Simulation summary

crystal	space group	system	theory	Θ_D (elastic) [K]
Mn1 V11	No. 71	-	DFT (PBEsol)	358.2
As2 Ga1 In2 Sb1	No. 8	-	DFT (PBEsol)	241.7
Br1 Cl1 O2 Y2	No. 99	-	SOGGA	302.4
InSbSe2	C2/m	-	PET-MAD-S 1.6 (machine-learned potential)	154.0
Hf3V4N7	C2/m	-	r2SCAN meta-GGA	592.8
Hf1 Ir2 La1	No. 123	-	HISS	271.6
InAsO4 (indium orthoarsenate)	No. 20	-	r2SCAN meta-GGA	202.9
Ca3 F2 Sn1	No. 63	-	DFT (PBEsol)	329.6
Ca1 Se2	No. 15	-	DFT (PBEsol)	250.0
Ag1 O6 Pd3	No. 65	-	MACE-MPA-0 (machine-learned potential)	379.0
As1 Mo2 P1	No. 25	1 + 1 superlattice	DFT (PBEsol)	521.5
Ac1 Na1 Se4 Sr2	No. 10	-	MACE-MPA-0 (machine-learned potential)	235.7
Ag1 Al4 Au3 O8	No. 166	-	DFT (PBEsol)	437.3
Hf2NiGeSi	C2/m	-	DFT (PBEsol)	369.9
Al1 Ba1 Ga1 Se6 Si1	No. 1	-	PET-OMat-S (machine-learned potential)	188.7
Fr1 Li3 S2	No. 164	-	DFT (PBEsol)	130.0